DFT results

Sc6MoO12 in R-3, no. 148, positive charge carriers (holes) by r2SCAN + SOC -> S (300 K, doping 1e+18 cm⁻³) 694 μV K⁻¹, S (300 K, doping 1e+19 cm⁻³) 497 μV K⁻¹, S (300 K, doping 1e+20 cm⁻³) 308 μV K⁻¹, S (300 K, doping 1e+21 cm⁻³) 144 μV K⁻¹
K2PdP2 in Cmcm, no. 63, n-type carriers by r2SCAN + SOC (remark: The undoped crystal's own electrons and holes change the coefficient by 10 μV/K or more up to 10¹⁹ per cm³ at 900 K, and the second set's often at heavier doping and lower temperature too. Those values hang on the gap, and on giving electrons and holes the same relaxation time. r2SCAN usually makes a gap too narrow. HSE06 gives these bands a gap of 1.77 eV) -> S (300 K, doping 1e+18 cm⁻³) -690 μV K⁻¹, S (300 K, doping 1e+19 cm⁻³) -492 μV K⁻¹, S (300 K, doping 1e+20 cm⁻³) -296 μV K⁻¹, S (300 K, doping 1e+21 cm⁻³) -118 μV K⁻¹
ε-bismuth(III) oxide in Pccn, no. 56, n-type carriers by r2SCAN + SOC -> S (300 K, doping 1e+18 cm⁻³) -460 μV K⁻¹, S (300 K, doping 1e+19 cm⁻³) -266 μV K⁻¹, S (300 K, doping 1e+20 cm⁻³) -104 μV K⁻¹
SrZrV2O8 in C2/m, holes by r2SCAN + SOC -> S (300 K, doping 1e+18 cm⁻³) 633 μV K⁻¹, S (300 K, doping 1e+19 cm⁻³) 435 μV K⁻¹, S (300 K, doping 1e+20 cm⁻³) 242 μV K⁻¹, S (300 K, doping 1e+21 cm⁻³) 92 μV K⁻¹
AlSiTe3 in P-31m, no. 162, positive charge carriers (holes) by r2SCAN + SOC (remark: The undoped crystal's own electrons and holes change the coefficient by 10 μV/K or more up to 10¹⁸ per cm³ at 900 K, and the second set's often at heavier doping and lower temperature too. Those values hang on the gap, and on giving electrons and holes the same relaxation time. r2SCAN usually makes a gap too narrow. HSE06 gives these bands a gap of 1.47 eV) -> S (300 K, doping 1e+18 cm⁻³) 434 μV K⁻¹, S (300 K, doping 1e+19 cm⁻³) 248 μV K⁻¹, S (300 K, doping 1e+20 cm⁻³) 136 μV K⁻¹, S (300 K, doping 1e+21 cm⁻³) 85 μV K⁻¹
Th2B2C3 in Pnnm, no. 58, positive charge carriers (holes) by HSE06 + SOC -> S (300 K, doping 1e+18 cm⁻³) -13 μV K⁻¹, S (300 K, doping 1e+19 cm⁻³) -13 μV K⁻¹, S (300 K, doping 1e+20 cm⁻³) -13 μV K⁻¹, S (300 K, doping 1e+21 cm⁻³) -9 μV K⁻¹
Ba2GaSnAs in P21/m, no. 11, positive charge carriers (holes) by HSE06 + SOC -> S (300 K, doping 1e+18 cm⁻³) 332 μV K⁻¹, S (300 K, doping 1e+19 cm⁻³) 178 μV K⁻¹, S (300 K, doping 1e+20 cm⁻³) 60 μV K⁻¹
double perovskite Ba2MgTeO6, positive charge carriers (holes) by r2SCAN + SOC -> S (300 K, doping 1e+18 cm⁻³) 744 μV K⁻¹, S (300 K, doping 1e+19 cm⁻³) 545 μV K⁻¹, S (300 K, doping 1e+20 cm⁻³) 348 μV K⁻¹, S (300 K, doping 1e+21 cm⁻³) 161 μV K⁻¹
ordered Ba1.5Ca0.5GeO3 in P-3m1, no. 164, positive charge carriers (holes) by r2SCAN + SOC -> S (300 K, doping 1e+18 cm⁻³) 511 μV K⁻¹, S (300 K, doping 1e+19 cm⁻³) 315 μV K⁻¹, S (300 K, doping 1e+20 cm⁻³) 140 μV K⁻¹, S (300 K, doping 1e+21 cm⁻³) 41 μV K⁻¹
cesium persulfate in P21/c, no. 14, n-type carriers by r2SCAN + SOC (remark: The electrons are so heavy that they may hop rather than move in bands, which the calculation assumes) -> S (300 K, doping 1e+18 cm⁻³) -774 μV K⁻¹, S (300 K, doping 1e+19 cm⁻³) -575 μV K⁻¹, S (300 K, doping 1e+20 cm⁻³) -376 μV K⁻¹, S (300 K, doping 1e+21 cm⁻³) -170 μV K⁻¹
Tl3BiCl6 in P42/m, no. 84, positive charge carriers (holes) by r2SCAN + SOC -> S (300 K, doping 1e+18 cm⁻³) 549 μV K⁻¹, S (300 K, doping 1e+19 cm⁻³) 353 μV K⁻¹, S (300 K, doping 1e+20 cm⁻³) 173 μV K⁻¹, S (300 K, doping 1e+21 cm⁻³) 60 μV K⁻¹
yttrium nitrate in P21/c, no. 14, positive charge carriers (holes) by r2SCAN + SOC (remark: The holes are so heavy that they may hop rather than move in bands, which the calculation assumes) -> S (300 K, doping 1e+18 cm⁻³) 758 μV K⁻¹, S (300 K, doping 1e+19 cm⁻³) 559 μV K⁻¹, S (300 K, doping 1e+20 cm⁻³) 361 μV K⁻¹, S (300 K, doping 1e+21 cm⁻³) 160 μV K⁻¹
Zn2Pt3O8 in C2/m, electrons by r2SCAN + SOC -> S (300 K, doping 1e+18 cm⁻³) -636 μV K⁻¹, S (300 K, doping 1e+19 cm⁻³) -439 μV K⁻¹, S (300 K, doping 1e+20 cm⁻³) -251 μV K⁻¹, S (300 K, doping 1e+21 cm⁻³) -94 μV K⁻¹
Cu9SbAs2S12 in I-42m, no. 121, n-type carriers by HSE06 + SOC -> S (300 K, doping 1e+18 cm⁻³) -446 μV K⁻¹, S (300 K, doping 1e+19 cm⁻³) -253 μV K⁻¹, S (300 K, doping 1e+20 cm⁻³) -103 μV K⁻¹, S (300 K, doping 1e+21 cm⁻³) -32 μV K⁻¹
SrGaF5 in C2/c, no. 15, n-type carriers by HSE06 + SOC -> S (300 K, doping 1e+18 cm⁻³) -420 μV K⁻¹, S (300 K, doping 1e+19 cm⁻³) -228 μV K⁻¹, S (300 K, doping 1e+20 cm⁻³) -76 μV K⁻¹
rutile zinc fluoride in P42/mnm, no. 136, n-type carriers by HSE06 + SOC -> S (300 K, doping 1e+18 cm⁻³) -392 μV K⁻¹, S (300 K, doping 1e+19 cm⁻³) -203 μV K⁻¹, S (300 K, doping 1e+20 cm⁻³) -63 μV K⁻¹
BaSrTiO4 in I4mm, no. 107, positive charge carriers (holes) by HSE06 + SOC -> S (300 K, doping 1e+18 cm⁻³) 706 μV K⁻¹, S (300 K, doping 1e+19 cm⁻³) 508 μV K⁻¹, S (300 K, doping 1e+20 cm⁻³) 315 μV K⁻¹, S (300 K, doping 1e+21 cm⁻³) 145 μV K⁻¹
Hg2GeSe4 in I-4, no. 82, positive charge carriers (holes) by HSE06 + SOC -> S (300 K, doping 1e+18 cm⁻³) 451 μV K⁻¹, S (300 K, doping 1e+19 cm⁻³) 270 μV K⁻¹, S (300 K, doping 1e+20 cm⁻³) 131 μV K⁻¹, S (300 K, doping 1e+21 cm⁻³) 57 μV K⁻¹
CaTiTeO6 in P312, no. 149, positive charge carriers (holes) by r2SCAN + SOC (remark: The holes are so heavy that they may hop rather than move in bands, which the calculation assumes) -> S (300 K, doping 1e+18 cm⁻³) 788 μV K⁻¹, S (300 K, doping 1e+19 cm⁻³) 590 μV K⁻¹, S (300 K, doping 1e+20 cm⁻³) 392 μV K⁻¹, S (300 K, doping 1e+21 cm⁻³) 195 μV K⁻¹
Cu2SiSe3 in Cc, no. 9, positive charge carriers (holes) by HSE06 + SOC -> S (300 K, doping 1e+18 cm⁻³) 484 μV K⁻¹, S (300 K, doping 1e+19 cm⁻³) 293 μV K⁻¹, S (300 K, doping 1e+20 cm⁻³) 142 μV K⁻¹, S (300 K, doping 1e+21 cm⁻³) 57 μV K⁻¹
antiperovskite Sc3PbB, positive charge carriers (holes) by r2SCAN + SOC (remark: The undoped crystal's own electrons and holes change the coefficient by 10 μV/K or more up to 10²¹ per cm³ at 300 K, up to 10²¹ at 600 K and up to 10²¹ at 900 K, and the second set's often at heavier doping and lower temperature too. Those values hang on the overlap, and on giving electrons and holes the same relaxation time. r2SCAN can close a real gap. HSE06 gives these bands no gap) -> S (300 K, doping 1e+18 cm⁻³) 40 μV K⁻¹, S (300 K, doping 1e+19 cm⁻³) 40 μV K⁻¹, S (300 K, doping 1e+20 cm⁻³) 42 μV K⁻¹, S (300 K, doping 1e+21 cm⁻³) 33 μV K⁻¹
SbOF3 in P-1, electrons by HSE06 + SOC -> S (300 K, doping 1e+18 cm⁻³) -446 μV K⁻¹, S (300 K, doping 1e+19 cm⁻³) -252 μV K⁻¹, S (300 K, doping 1e+20 cm⁻³) -92 μV K⁻¹, S (300 K, doping 1e+21 cm⁻³) -22 μV K⁻¹
NaBa4Bi3O12 in Im-3m, no. 229, positive charge carriers (holes) by r2SCAN + SOC (remark: The undoped crystal's own electrons and holes change the coefficient by 10 μV/K or more up to 10¹⁸ per cm³ at 900 K, and the second set's often at heavier doping and lower temperature too. Those values hang on the gap, and on giving electrons and holes the same relaxation time. r2SCAN usually makes a gap too narrow. HSE06 gives these bands a gap of 2.13 eV) -> S (300 K, doping 1e+18 cm⁻³) 738 μV K⁻¹, S (300 K, doping 1e+19 cm⁻³) 540 μV K⁻¹, S (300 K, doping 1e+20 cm⁻³) 344 μV K⁻¹, S (300 K, doping 1e+21 cm⁻³) 158 μV K⁻¹
barium dodecahydro-closo-dodecaborate in P31c, no. 159, n-type carriers by HSE06 + SOC -> S (300 K, doping 1e+18 cm⁻³) -472 μV K⁻¹, S (300 K, doping 1e+19 cm⁻³) -282 μV K⁻¹, S (300 K, doping 1e+20 cm⁻³) -144 μV K⁻¹, S (300 K, doping 1e+21 cm⁻³) -99 μV K⁻¹
SrAlSi5O2N7 in P1, electrons by HSE06 + SOC -> S (300 K, doping 1e+18 cm⁻³) -395 μV K⁻¹, S (300 K, doping 1e+19 cm⁻³) -205 μV K⁻¹, S (300 K, doping 1e+20 cm⁻³) -64 μV K⁻¹
ordered CuIn0.5Ga0.5Se2 in I-4, no. 82, positive charge carriers (holes) by r2SCAN + SOC (remark: The undoped crystal's own electrons and holes change the coefficient by 10 μV/K or more up to 10¹⁹ per cm³ at 600 K and up to 10²⁰ at 900 K, and the second set's often at heavier doping and lower temperature too. Those values, of which some even have their sign reversed, hang on the gap, and on giving electrons and holes the same relaxation time. r2SCAN usually makes a gap too narrow. HSE06 gives these bands a gap of 1.03 eV) -> S (300 K, doping 1e+18 cm⁻³) 538 μV K⁻¹, S (300 K, doping 1e+19 cm⁻³) 348 μV K⁻¹, S (300 K, doping 1e+20 cm⁻³) 178 μV K⁻¹, S (300 K, doping 1e+21 cm⁻³) 72 μV K⁻¹
La2CuS4 in P21/c, electrons by r2SCAN + SOC -> S (300 K, doping 1e+18 cm⁻³) -680 μV K⁻¹, S (300 K, doping 1e+19 cm⁻³) -482 μV K⁻¹, S (300 K, doping 1e+20 cm⁻³) -287 μV K⁻¹, S (300 K, doping 1e+21 cm⁻³) -104 μV K⁻¹
Nb2NiSe2S4 in C2/m, no. 12, positive charge carriers (holes) by HSE06 + SOC -> S (300 K, doping 1e+19 cm⁻³) -5 μV K⁻¹, S (300 K, doping 1e+20 cm⁻³) -5 μV K⁻¹, S (300 K, doping 1e+21 cm⁻³) 4 μV K⁻¹
CH4LiO3P in P21/c, no. 14, positive charge carriers (holes) by r2SCAN + SOC (remark: The holes are so heavy that they may hop rather than move in bands, which the calculation assumes) -> S (300 K, doping 1e+18 cm⁻³) 732 μV K⁻¹, S (300 K, doping 1e+19 cm⁻³) 533 μV K⁻¹, S (300 K, doping 1e+20 cm⁻³) 334 μV K⁻¹, S (300 K, doping 1e+21 cm⁻³) 135 μV K⁻¹
Ir6Sn5B2 in P-62m, no. 189, n-type carriers by r2SCAN + SOC (remark: The undoped crystal's own electrons and holes change the coefficient by 10 μV/K or more up to 10²¹ per cm³ at 300 K, up to 10²¹ at 600 K and up to 10²¹ at 900 K, and the second set's often at heavier doping and lower temperature too. Those values, of which some even have their sign reversed, hang on the overlap, and on giving electrons and holes the same relaxation time. r2SCAN can close a real gap. HSE06 gives these bands no gap) -> S (300 K, doping 1e+18 cm⁻³) -4 μV K⁻¹, S (300 K, doping 1e+19 cm⁻³) -4 μV K⁻¹, S (300 K, doping 1e+20 cm⁻³) -4 μV K⁻¹, S (300 K, doping 1e+21 cm⁻³) 0 μV K⁻¹
MgZn2O3 in Imm2, holes by HSE06 + SOC -> S (300 K, doping 1e+18 cm⁻³) 619 μV K⁻¹, S (300 K, doping 1e+19 cm⁻³) 422 μV K⁻¹, S (300 K, doping 1e+20 cm⁻³) 237 μV K⁻¹, S (300 K, doping 1e+21 cm⁻³) 110 μV K⁻¹
zinc azide in P21/c, no. 14, n-type carriers by r2SCAN + SOC (remark: The electrons are so heavy that they may hop rather than move in bands, which the calculation assumes) -> S (300 K, doping 1e+18 cm⁻³) -720 μV K⁻¹, S (300 K, doping 1e+19 cm⁻³) -521 μV K⁻¹, S (300 K, doping 1e+20 cm⁻³) -322 μV K⁻¹, S (300 K, doping 1e+21 cm⁻³) -119 μV K⁻¹